GLLB-SC gives trigonal ScAgSe2 (P-3m1) (+0.75% biaxial strain in the (0001) plane) an average electron effective mass of 0.72 mₑ.